| Compound | Symmetry | Functional | Cell volume V [Å³] | Number of atoms in the cell |
|---|---|---|---|---|
| Mg2CdHgSe4 | Cm, monoclinic | hybrid DFT (HSE06) | 443.8 | 16 |